Simulation summary

According to MACE-MPA-0 (machine-learned potential), PtCu4Co3 in P3m1, no. 156 has a unit cell volume (Z = 1) of 98.34 Å³ and a volume per atom of 12.29 Å³.
At the r2SCAN+SOC level, BiLaRb2Te2S2 in P2/m, no. 10 shows a unit cell volume (Z = 1) of 286.0 Å³.